Simulation summary

r²SCAN+rVV10 gives Sn2Ge2SSe3 (Pm) a shortest distance from Sn to its first shell of neighbours of 2.625 Å and a longest distance from Sn to its first shell of neighbours of 2.755 Å.

DFT-r2SCAN predicts that Cd2Sn2SiO8 (C2/m, No. 12) has a shortest distance from Sn to its first shell of neighbours of 1.970 Å and a longest distance from Sn to its first shell of neighbours of 2.274 Å.